Computed values

1. MgCdZn2S4 in I-42m: DFT-PBEsol bulk modulus B0 68 GPa
2. CsMnFeF6 in Imma, orthorhombic: r2SCAN+U bulk modulus B0 49 GPa